{"formula": "Ga3BN4", "sg": "Cm", "case": "holes in the valence band", "xc": "r2SCAN with spin–orbit coupling", "Seebeck coefficient at 900 K and a carrier concentration of 1e+18 cm⁻³ [uV/K]": 694, "Seebeck coefficient at 900 K and a carrier concentration of 1e+19 cm⁻³ [uV/K]": 496, "Seebeck coefficient at 900 K and a carrier concentration of 1e+20 cm⁻³ [uV/K]": 306, "Seebeck coefficient at 900 K and a carrier concentration of 1e+21 cm⁻³ [uV/K]": 167}
{"formula": "Ti2TeSe6", "sg": "C2/m", "case": "conduction-band electrons", "xc": "HSE06 with spin–orbit coupling", "Seebeck coefficient at 900 K and a carrier concentration of 1e+18 cm⁻³ [uV/K]": 42, "Seebeck coefficient at 900 K and a carrier concentration of 1e+19 cm⁻³ [uV/K]": -47, "Seebeck coefficient at 900 K and a carrier concentration of 1e+20 cm⁻³ [uV/K]": -311, "Seebeck coefficient at 900 K and a carrier concentration of 1e+21 cm⁻³ [uV/K]": -173}
{"formula": "LuAl3C3", "sg": "P63/mmc", "case": "holes", "xc": "HSE06 with spin–orbit coupling", "Seebeck coefficient at 900 K and a carrier concentration of 1e+18 cm⁻³ [uV/K]": 159, "Seebeck coefficient at 900 K and a carrier concentration of 1e+19 cm⁻³ [uV/K]": 349, "Seebeck coefficient at 900 K and a carrier concentration of 1e+20 cm⁻³ [uV/K]": 178, "Seebeck coefficient at 900 K and a carrier concentration of 1e+21 cm⁻³ [uV/K]": 80}
{"formula": "NaTaN2", "sg": "R-3m", "case": "conduction-band electrons", "xc": "HSE06 with spin–orbit coupling", "Seebeck coefficient at 900 K and a carrier concentration of 1e+18 cm⁻³ [uV/K]": -717, "Seebeck coefficient at 900 K and a carrier concentration of 1e+19 cm⁻³ [uV/K]": -519, "Seebeck coefficient at 900 K and a carrier concentration of 1e+20 cm⁻³ [uV/K]": -324, "Seebeck coefficient at 900 K and a carrier concentration of 1e+21 cm⁻³ [uV/K]": -150}